Se in Cmme by r2SCAN+D3(BJ)+SOC → volume of the conventional unit cell (8 atoms) 237.4 Å³